Formula & Symmetry & Theory & Bandgap pressure coefficient α$_{P}$ [meV/GPa] & Computed volume deformation potential of the band gap a$_{V}$ [eV] & Computed volume deformation potential of the minimum direct band gap [eV] & Bulk modulus B [GPa] \\
\hline
RbCdB$_{3}$O$_{6}$ & C2/c, no. 15 & r2SCAN & 74.0 & -3.02 & -3.49 & 40.8 \\
CsLa(SO$_{4}$)$_{2}$ & P2$_{1}$/c, no. 14 & r2SCAN & 85.6 & -2.39 & -2.40 & 27.9 \\